{"formula": "CrHfF6", "sg": "I4/mmm", "xc": "r2SCAN+U", "remark": "Some of its fitted couplings may be false, so none of these values can be relied on", "T_CW [K]": -4.6}
{"formula": "AgNiCoF6 (silver nickel cobalt fluoride)", "sg": "C2/c, monoclinic", "xc": "r2SCAN+U", "T_CW [K]": -20}
{"formula": "intermetallic Ti3Ta", "sg": "Imm2, orthorhombic", "xc": "r²SCAN", "remark": "The state that began with all its spins parallel has lost its moments, and lies 3.7 meV per spin above this order in r2SCAN, which is far less than parallel spins do in the model. So its spins don't follow the model, and none of these values can be relied on", "T_CW [K]": -75}
{"formula": "TlGdS2 (thallium gadolinium sulfide)", "sg": "R-3m, rhombohedral", "xc": "r2SCAN+rVV10", "T_CW [K]": -17}
{"formula": "Ba2InRuO6 (barium indium ruthenium oxide)", "sg": "P-3m1, trigonal", "xc": "r²SCAN", "T_CW [K]": -127}
{"formula": "Cs2RhO3 (cesium rhodium oxide)", "sg": "Cmcm, orthorhombic", "xc": "r2SCAN+rVV10", "T_CW [K]": -4.2}
{"formula": "K2MgMnCl6 (potassium magnesium manganese chloride)", "sg": "R-3m, rhombohedral", "xc": "r2SCAN+U+rVV10", "T_CW [K]": -9.6}
{"formula": "Ca2CoAuN", "sg": "P4/mmm", "xc": "r²SCAN", "T_CW [K]": -655}
{"formula": "CoZnSn", "sg": "Cmcm", "xc": "r²SCAN", "T_CW [K]": -288}
{"formula": "Na2NiCrF7 (sodium nickel chromium fluoride)", "sg": "Imma, orthorhombic", "xc": "r2SCAN+U", "T_CW [K]": -26, "measured": "Curie-Weiss temperature = -35 K (weberite type)"}
{"formula": "CsCo2InCl8 (cesium cobalt indium chloride)", "sg": "R-3, rhombohedral", "xc": "r2SCAN+U+rVV10", "T_CW [K]": -0.82}
{"formula": "C22H18CuLu2N2O18", "sg": "P-1", "xc": "r2SCAN+rVV10", "T_CW [K]": -0.34}
{"formula": "Ba2YCu3O7 (barium yttrium copper oxide)", "sg": "Pmmm, orthorhombic", "xc": "r²SCAN", "T_CW [K]": -147, "measured": "Curie-Weiss temperature = -38.7 K (Curie-Weiss fit with temperature-independent term, above Tc, magnetic susceptibility fit)"}
{"formula": "Ni15O28 (nickel oxide)", "sg": "P1, triclinic", "xc": "r²SCAN", "T_CW [K]": -242}
{"formula": "K2RhTe3O12", "sg": "R-3m", "xc": "r²SCAN", "T_CW [K]": -19}